Calculated properties

Calculations on Mg14AlSb (Amm2) with r2SCAN yield a cell volume per atom of 22.2 A^3/atom.
Calculations on trigonal TiNi$_{2}$Si$_{6}$ (P$\bar{3}$m1, trigonal) with MACE-MPA-0 (machine-learned potential) yield a cell volume per atom of 14.5 A^3/atom.